Computed values

According to r2SCAN meta-GGA, β-Cu2V2O7 (No. 15) has a ΔH_f of -1.9 eV per atom.
According to r²SCAN with HSE06 band edges, a Zn_i center in ZnTa2O6 (No. 60) (in the growth regime where the defect forms most readily) (remark: further charges may be stable) has a defect formation energy at the valence band maximum (q = +2) of -5.60 eV.
At the r²SCAN+rVV10 level, Ba8Bi5F (I-4) shows a ΔH_f of -1.4 eV per atom.
According to r²SCAN+U, PbCdMnF6 (No. 163) has an unsigned quadrupole coupling constant (QCC) of Mn of 11.9 MHz, a Mn NQR frequency ν_NQR (highest line) of 3.56 MHz, an electric field gradient (EFG) V_zz at fluorine nuclei of -5.51 ×10²¹ V/m² and a (V_xx − V_yy)/V_zz at the F site of 0.26.
According to r²SCAN+rVV10, Na2Ag2ThSe4 (No. 12) has an electric field gradient (EFG) V_zz at sodium nuclei of 0.65 ×10²¹ V/m², a (V_xx − V_yy)/V_zz at the Na site of 0.12, an unsigned quadrupole coupling constant (QCC) of Na of 1.63 MHz, a Na NQR frequency ν_NQR (highest line) of 0.818 MHz, an electric field gradient (EFG) V_zz at silver nuclei of 1.25 ×10²¹ V/m² and a (V_xx − V_yy)/V_zz at the Ag site of 0.62.
At the r²SCAN+U level, La8CoMn7O24 (Pm-3m) shows an average Bader volume per La atom of 17.7 Å³, an average Bader volume per Co atom of 7.2 Å³, an average Bader volume per Mn atom of 6.9 Å³ and an average Bader volume per O atom of 11.4 Å³.
According to HSE06+D3(BJ), Ca2CrO3I (No. 129) (keeping the Ca2CrO3Br lattice) (remark: doubtful) has a directional harmonic mean hole mass ⟨1/m_h*⟩⁻¹ of 3.008 m₀.
At the r2SCAN meta-GGA level, La4CrOS6 (No. 8) shows an electron DOS mass m_de of 1.8 m₀, an effective conduction band density of states (300 K) of 6.2e+19 per cm³, an energy separation to the next conduction band of the same spin of 0.92 eV, an E_CBM(opposite spin) − E_CBM of 0.10 eV, a hole effective mass of 2.4 m₀ and an effective hole mass for density of states calculations of 1.5 m₀.
According to r2SCAN meta-GGA, Sr10Si6F (No. 121) has a number of electrons in occupied 3p states per Si atom of 4.1, a DOS-weighted average of E − E_F over occupied Si 3p states of -1.21 eV, a number of electrons in occupied 2p states per F atom of 5.8 and a DOS-weighted average of E − E_F over occupied F 2p states of -6.91 eV.
At the r²SCAN with HSE06 band edges level, a Se_i center in Al2Se3 (No. 9) (in the growth regime where the defect forms most readily) (remark: further charges may be stable) shows a midgap formation energy of 1.30 eV.
At the r²SCAN+rVV10 level, GeTaS3 (No. 62) shows a density of states at the Fermi level of 0.31 per eV per atom.
According to r²SCAN+rVV10, La5InTe4 (No. 87) has a shear modulus G of 28.4 GPa, a Young's modulus of elasticity of 72.9 GPa, a Poisson coefficient of 0.28, a ρ of 6.41 g cm⁻³, a bulk modulus (K) of 55.8 GPa and a universal elastic anisotropy index of 3.0.